We ran r2SCAN+U on a random mixed crystal of Mn0.25Ni0.75O [Fm-3m, #225] and found that its mean nearest neighbour distances (Ni–O) is 2.11 Å and its mean nearest neighbour distances (Mn–O) is 2.17 Å. We ran r²SCAN on a random mixed crystal of Y0.25Al0.75B2 [P6/mmm, #191] and found that its mean nearest neighbour distances (Al–B) is 2.48 Å and its mean nearest neighbour distances (Y–B) is 2.57 Å. We ran r²SCAN on a random mixed crystal of BAs0.238P0.762O4 [I-4, #82] and found that its mean nearest neighbour distances (P–O) is 1.53 Å and its mean nearest neighbour distances (As–O) is 1.68 Å. We ran r2SCAN+U on a random alloy of Y0.375Gd0.625TiO3 [Pnma] and found that its mean nearest neighbour distances (Y–O) is 2.44 Å and its mean nearest neighbour distances (Gd–O) is 2.47 Å.